{"compound": "Li4ThSe4", "space_group": "C2/m", "method": "DFT (r2SCAN)", "electron effective mass [m0]": 1.30}
{"compound": "C17H10ClF4N3", "space_group": "P-1", "method": "r²SCAN+rVV10", "electron effective mass [m0]": 16.00}
{"compound": "Cs2GeCl5I", "space_group": "I4mm", "method": "AM05", "electron effective mass [m0]": 0.55}
{"compound": "Tl2Cu2STe", "space_group": "Amm2", "method": "MGGAC", "electron effective mass [m0]": 0.25}